Simulation summary

[r2SCAN+rVV10] MoTe₂ in C2/m: CIELAB lightness L* = 71, a* (CIELAB colour) = -1, b* coordinate in CIELAB colour space = -2, CIELAB chroma C* = 2